Computed values

VPtB (space group Cmcm); r²SCAN; density of states at the Fermi energy including spin-orbit interaction 0.57 per eV per atom; binding energy per atom relative to free atoms (SOC included) 5.98 eV per atom